Within r²SCAN+D4, GeSiH6 (R3m) is found to have a total magnetic moment per atom of 0.00 μ_B/atom.
Within PBE, NbVF6 (I4/m) is found to have a total magnetic moment per atom of 0.00 μ_B/atom.
Within PBEsol, rhombohedral bismuth selenide is found to have a total magnetic moment per atom of 0.00 μ_B/atom.
Within r²SCAN+rVV10, ThTe5 (Cmcm) is found to have a total magnetic moment per atom of 0.00 μ_B/atom.
Within r2SCAN, La2(CN2)NI (Cmmm) is found to have a total magnetic moment per atom of 0.00 μ_B/atom.
trigonal AlTeBr₃Cl₄ (#143) was studied in r²SCAN+D4, where its total magnetic moment per atom equals 0.00 μ_B/atom.
hexagonal YCo₃Ge₂ (#191) was studied in r2SCAN, where its total magnetic moment per atom equals 0.00 μ_B/atom.
K2Tl2Al3F13 (P2/m) was studied in r²SCAN+rVV10, where its total magnetic moment per atom equals 0.00 μ_B/atom.
InGa3AsP3 (Amm2) was studied in r²SCAN+rVV10, where its total magnetic moment per atom equals 0.00 μ_B/atom.
orthorhombic BeCN₂ (#43) was studied in r2SCAN, where its total magnetic moment per atom equals 0.00 μ_B/atom.
orthorhombic Mo₂OsB₂ (#58) was studied in r²SCAN+rVV10, where its total magnetic moment per atom equals 0.00 μ_B/atom.
Within r2SCAN, orthorhombic Pt(CN)₂ (#38) is found to have a total magnetic moment per atom of 0.00 μ_B/atom.